{"formula": "TlI-type SnS", "case": "start: HSE06", "xc": "G0W0@HSE06", "smallest direct quasiparticle gap from G0W0 on top of HSE06 [eV]": 1.25, "difference between the lowest direct and fundamental band gaps (E_dir − Eg) from G₀W₀ on top of HSE06 [eV]": 0.49, "measured": "SnS (α, orthorhombic): smallest direct gap 1.3 eV"}
{"formula": "SnBiAgSe3", "sg": "P3m1", "case": "start: HSE06", "xc": "G0W0@HSE06", "smallest direct quasiparticle gap from G0W0 on top of HSE06 [eV]": 0.75, "difference between the lowest direct and fundamental band gaps (E_dir − Eg) from G₀W₀ on top of HSE06 [eV]": 0.26}
{"formula": "CaAs", "sg": "P-62m", "case": "start: HSE06", "xc": "G0W0@HSE06", "smallest direct quasiparticle gap from G0W0 on top of HSE06 [eV]": 1.94, "difference between the lowest direct and fundamental band gaps (E_dir − Eg) from G₀W₀ on top of HSE06 [eV]": 1.14}
{"formula": "AlSc2O3N", "sg": "R3m", "case": "start: HSE06", "xc": "G0W0@HSE06", "smallest direct quasiparticle gap from G0W0 on top of HSE06 [eV]": 5.29, "difference between the lowest direct and fundamental band gaps (E_dir − Eg) from G₀W₀ on top of HSE06 [eV]": 0.88}
{"formula": "Rb2Ge2O3", "sg": "I2_13", "xc": "G0W0@HSE06", "smallest direct quasiparticle gap from G0W0 on top of HSE06 [eV]": 3.79, "difference between the lowest direct and fundamental band gaps (E_dir − Eg) from G₀W₀ on top of HSE06 [eV]": 0.04}
{"formula": "Rb2PdS3", "sg": "C2/c", "case": "start: HSE06", "xc": "G0W0@HSE06", "smallest direct quasiparticle gap from G0W0 on top of HSE06 [eV]": 2.78, "difference between the lowest direct and fundamental band gaps (E_dir − Eg) from G₀W₀ on top of HSE06 [eV]": 0.00}
{"formula": "OsKO4Cl", "sg": "F-43m", "xc": "G0W0@HSE06", "smallest direct quasiparticle gap from G0W0 on top of HSE06 [eV]": 4.88, "difference between the lowest direct and fundamental band gaps (E_dir − Eg) from G₀W₀ on top of HSE06 [eV]": 0.03}
{"formula": "beta-ThCl4", "case": "start: HSE06", "xc": "G0W0@HSE06", "smallest direct quasiparticle gap from G0W0 on top of HSE06 [eV]": 7.07, "difference between the lowest direct and fundamental band gaps (E_dir − Eg) from G₀W₀ on top of HSE06 [eV]": 0.04}